Calculated properties

1. Ni-Pt-Au-Ag compound NiPtAu2Ag4 (space group Pm, no. 6): r²SCAN distance from gold to the closest atom in its first coordination shell 2.735 Å, maximum first-shell bond length around gold 2.960 Å